{"compound": "Rb3Dy3HfSe8 (rubidium dysprosium hafnium selenide)", "space_group": "No. 166", "method": "r2SCAN+rVV10", "splitting of the top two valence bands [eV]": 0.00}
{"compound": "Rb2KCdH5 (rubidium potassium cadmium hydride)", "space_group": "No. 140", "method": "DFT-r2SCAN", "splitting of the top two valence bands [eV]": 0.47}